Calculated properties

HfRh3 in Pm-3m by DFT-LDA => cell volume V (Z = 1) 57.66 Å³, volume per atom 14.41 Å³
Na2MnCoAs2 in P-4m2 by DFT (PBE) (remark: doubtful) => unit-cell volume (6 atoms) 111.4 Å³
ordered In0.125Al0.875P0.625As0.375 in Cm by PET-OMAD-S (machine-learned potential) => cell volume 701.1 Å³, number of atoms in the cell 32
Ba2YInSe5 in Cmc21 by r²SCANh => unit-cell volume 1093 Å³, number of atoms in the cell 36
Cu2ZnGeTe2Se2 in P1 by DFT-LDA => unit-cell volume (Z = 1) 184.5 Å³
FePt2Ni9 in P4/mmm by PET-OMat-S (machine-learned potential) => unit-cell volume (Z = 1) 141.0 Å³
Hf3CN2 in P-3m1 by DFT (PBEsol) => conventional cell volume 139.6 Å³, number of formula units Z 2
Pb2TiSe2S2 in Fmm2 by HSE06 hybrid DFT => cell volume 863.6 Å³, number of formula units Z 4